## cubic Ca2Sc6O (calcium scandium oxide) (Fm-3m, cubic)
HSEsol results
density of states within about 0.2 eV of the Fermi energy: 1.123 states/eV per atom

## monoclinic Pt6Cu5P (platinum copper phosphide) (C2/m, monoclinic)
DFT-r2SCAN results
volume: 13 Å3/atom

## hexagonal YTa3Se6 (yttrium tantalum selenide) (P6322, hexagonal)
DFT-r2SCAN results
shortest Ta–Se distance: 2.59 Å
shortest Y–Se distance: 2.82 Å

## rhombohedral YbUO4 (ytterbium uranium oxide) (R-3m, rhombohedral)
r2SCAN+U results
magnitude of the Yb spin magnetic moment with spin-orbit coupling: 0.70 Bohr magnetons
magnitude of the U spin magnetic moment with spin-orbit coupling: 0.70 Bohr magnetons

## LaFeO3 (Imma)
r2SCAN+U shifted to the HSE06 gap results
na(589 nm): 2.31
RI at 589 nm (along b): 2.30
index of refraction for c-polarized light (589 nm): 2.36

## monoclinic intermetallic Ti2Nb3Sn2 (C2/m, monoclinic)
DFT-r2SCAN results
lightness (L*): 78
CIE 1976 a* coordinate: 1
b* (CIELAB color): 2
C*: 3

## Im-3m W(110) on Pbam Ru5Si3(010)
r2SCAN+rVV10 results
W_sep: 5.11 J m-2
shortest distance across the interface: 2.44 Å
contact potential difference: 0.329 eV

## C15 CaNi2
DFT-r2SCAN results
total magnetic moment per atom: 0.1 Bohr magnetons per atom

## lonsdaleite (C) (P63/mmc)
DFT-r2SCAN results
lowest q = 0 optical phonon frequency ν_opt (minus sign if imaginary): 541.2 cm⁻¹
average lattice thermal conductivity at 300 K: 1780 W/(m K)
phonon thermal conductivity κph in the plane normal to c at 300 K: 1824 W/(m K)
c-axis component of the lattice thermal conductivity tensor at 300 K: 1691 W/(m K)
mean phonon thermal conductivity κph at 300 K, excluding phonon-isotope scattering: 2313 W/(m K)
observed: C (diamond, Fd-3m): thermal conductivity = 2000 W/(m K) (type I); C (graphite, P63/mmc): thermal conductivity = 2000 W/(m K) (in the basal plane, 300 K), thermal conductivity = 0.0573 W/(cm K) (along c, 298.2 K, pyrolytic graphite)

## orthorhombic CsKAgSb (cesium potassium silver antimonide) (Ama2, orthorhombic)
DFT-r2SCAN results
heat of formation: -0.5 eV per atom

## CuIn5Se4S4 (P-42m)
r2SCAN+rVV10 results
average phonon frequency of the Cu atoms: 103 cm⁻¹
average phonon frequency of the In atoms: 123 cm⁻¹
average phonon frequency of the Se atoms: 146 cm⁻¹
average phonon frequency of the S atoms: 245 cm⁻¹

## orthorhombic LiTaO3 (lithium metatantalate) (Cmcm, orthorhombic)
DFT-PBEsol results
static dielectric constant ε0: 8
observed: LiTaO3 (R3c): static permittivity = 43 (298 K)